According to MACE-MPA-0 (machine-learned potential), monoclinic ordered Sn0.25Ge0.75Se2 (C2, monoclinic) has a unit cell volume (24 atoms) of 717.3 Å³.
According to r2SCAN, monoclinic O3RuSr (Cm, monoclinic) has a cell volume (Z = 6) of 382.8 Å³.
At the r²SCAN+U level, monoclinic CrMn2O6Sb (P21/c, monoclinic) shows a cell volume V (20 atoms) of 212.8 Å³.
At the SevenNet-l3i5 (machine-learned potential) level, In4AsBi3 (Pmm2) shows a cell volume V of 299.2 Å³ and a number of atoms in the cell of 8.
According to r²SCAN+rVV10, InBi (P4/nmm) has a cell volume (4 atoms) of 122.3 Å³ and a volume per atom of 30.58 Å³.
According to r²SCAN+rVV10, monoclinic BiS3Si (P21/c, monoclinic) has a cell volume V of 458.6 Å³ and a number of atoms in the cell of 20.
According to r²SCAN+rVV10, rhombohedral Ac3K4PaSe8 (R-3m, rhombohedral) has a cell volume (hexagonal axes) of 1580 Å³ and a number of atoms in the cell of 48.
According to SevenNet-l3i5 (machine-learned potential), monoclinic Bi2CdSe2Te2 (C2, monoclinic) has a unit cell volume of 446.6 Å³ and a number of formula units Z of 2.
According to LDA, tetragonal AgCd2V (P4/mmm, tetragonal) has a unit cell volume of 68.10 Å³, a number of formula units Z of 1 and a volume per atom of 17.03 Å³.
At the PBEsol level, trigonal Al2MoN2Zr3 (P3m1, trigonal) shows a volume of the unit cell of 121.9 Å³ and a number of formula units Z of 1.
According to WC, vacancy-ordered double perovskite Cs2I6Sn has a unit cell volume of 1543 Å³, a number of atoms in the cell of 36 and a volume per atom of 42.85 Å³.
According to PBEsol, orthorhombic Au3NbS2Te2 (Cmm2, orthorhombic) has a volume of the unit cell (16 atoms) of 402.2 Å³.
According to SevenNet-l3i5 (machine-learned potential), Ru4Zn2SnGe (P4/mmm) has a unit cell volume of 116.1 Å³, a number of atoms in the cell of 8 and a volume per atom of 14.52 Å³.
According to PET-OMAD-S (machine-learned potential), tetragonal AlInN2Ti6 (P4/mmm, tetragonal) has a cell volume of 139.5 Å³ and a number of atoms in the cell of 10.
According to rigid-ion Morse (force field), GeSiO4 (P-3m1) has a cell volume V of 226.8 Å³ and a number of formula units Z of 2.
According to r2SCAN, orthorhombic As2Ga2Sn (Imm2, orthorhombic) has a conventional cell volume of 502.0 Å³, a number of formula units Z of 4 and a volume per atom of 25.10 Å³.
According to MACE-MPA-0 (machine-learned potential), trigonal SSe2Sn3 (P-3m1, trigonal) has a volume of the unit cell of 160.9 Å³ and a number of formula units Z of 1.
At the r2SCAN level, cubic CaPtSr3 (Pm-3m, cubic) shows a unit cell volume of 215.7 Å³, a number of formula units Z of 1 and a volume per atom of 43.13 Å³.
At the CHGNet 0.3.0 (machine-learned potential) level, tetragonal AsCrO4 (I-4, tetragonal) shows a cell volume V (12 atoms) of 193.7 Å³ and a volume per atom of 16.14 Å³.
At the HSE06 level, tetragonal Cu2LiS4Sb (P-42m, tetragonal) shows a unit-cell volume (Z = 1) of 161.2 Å³ and a volume per atom of 20.15 Å³.
According to r2SCAN, tetragonal BiIn2Pt8 (P4/mmm, tetragonal) has a unit cell volume (11 atoms) of 191.9 Å³.
At the r2SCAN level, Pb2Zr3O8 (C2/m) shows a unit cell volume (Z = 2) of 417.3 Å³.
At the r2SCAN level, cubic Cl6Cs2IrTl (Fm-3m, cubic) shows a volume of the conventional unit cell (40 atoms) of 1229 Å³.
According to r2SCAN, rhombohedral Cu4P10Sn (R3m, rhombohedral) has a unit cell volume (hexagonal axes, Z = 3) of 814.5 Å³.
According to PET-MAD-S 1.6 (machine-learned potential), HfGeSi4N8 (I-4) has a conventional cell volume (Z = 2) of 299.2 Å³.
According to EAM (force field), B2 AlNi (Pm-3m, cubic) has a conventional cell volume of 26.65 Å³, a number of formula units Z of 1 and a volume per atom of 13.32 Å³.
At the r2SCAN level, rhombohedral B2MgO6Si (R-3, rhombohedral) shows a volume of the unit cell (hexagonal axes) of 245.1 Å³, a number of formula units Z of 3 and a volume per atom of 8.170 Å³.
At the r2SCAN level, hexagonal Co3La (P63/mmc, hexagonal) shows a cell volume of 145.0 Å³, a number of atoms in the cell of 8 and a volume per atom of 18.12 Å³.
At the r²SCAN+SOC level, HfTaSi (P4/nmm) shows a unit-cell volume (Z = 2) of 106.2 Å³.
At the PBE level, orthorhombic CuPt3 (Pmmm, orthorhombic) shows a unit cell volume (4 atoms) of 59.39 Å³ and a volume per atom of 14.85 Å³.
According to r²SCAN+rVV10, rhombohedral BrLi7N2 (R-3m, rhombohedral) has a unit cell volume (hexagonal axes, Z = 3) of 371.4 Å³ and a volume per atom of 12.38 Å³.
According to r2SCAN, Co2PdSb2 (Immm) has a cell volume V of 190.5 Å³ and a number of atoms in the cell of 10.